Ti2Ba3O7 in Imm2 was studied in MACE-MPA-0 (machine-learned potential), where its unit-cell volume (24 atoms) equals 356.3 Å³ and its volume per atom equals 14.84 Å³.
In3AsSb2 in Imm2 was studied in PBE+D3, where its unit-cell volume (12 atoms) equals 402.8 Å³.
Within r2SCAN+rVV10, GdNa3Cl6 in R-3 is found to have a unit-cell volume (hexagonal axes, 30 atoms) of 787.2 Å³ and a volume per atom of 26.24 Å³.
La5Te4I in R-3m was studied in r2SCAN+rVV10, where its unit-cell volume (hexagonal axes) equals 1011 Å³, its number of formula units Z equals 3 and its volume per atom equals 33.69 Å³.
Within PBE, SnGeO4 in P21/c is found to have a unit-cell volume (12 atoms) of 125.8 Å³.
Ni6Pt4Co3Fe in Pm was studied in HSE06 (remark: doubtful: the cell isn't fully relaxed), where its unit-cell volume (14 atoms) equals 181.9 Å³.
zinc-blende GaN in F-43m was studied in PET-OMat-S (machine-learned potential), where its unit-cell volume (8 atoms) equals 94.04 Å³.
Na2HgS2 in C2/m was studied in r2SCAN, where its unit-cell volume (Z = 2) equals 252.1 Å³.
Within HSE06, TaTiNb2C4 in P3m1 is found to have a unit-cell volume of 100.5 Å³ and a number of atoms in the cell of 8.
Ti6Ga2O in P-3m1 was studied in MACE-MPA-0 (machine-learned potential), where its unit-cell volume equals 134.6 Å³ and its number of atoms in the cell equals 9.
Within optB88-vdW, AgRuMo in I4mm is found to have a unit-cell volume of 98.09 Å³, a number of atoms in the cell of 6 and a volume per atom of 16.35 Å³.
Within r2SCANh, SnZnSbAs in Cc is found to have a unit-cell volume (Z = 4) of 449.3 Å³.
Within PET-MAD-S 1.6 (machine-learned potential), Al4Ga2PtLa in P4/mmm is found to have a unit-cell volume (Z = 1) of 151.0 Å³ and a volume per atom of 18.87 Å³.
PtSrBa2 in P3m1 was studied in r2SCAN, where its unit-cell volume (Z = 1) equals 192.4 Å³.
Zr6C2O in Pnnm was studied in r2SCAN, where its unit-cell volume equals 301.1 Å³ and its number of atoms in the cell equals 18.
SnTiPd2 in I4/mmm was studied in r2SCAN, where its unit-cell volume equals 131.9 Å³ and its number of formula units Z equals 2.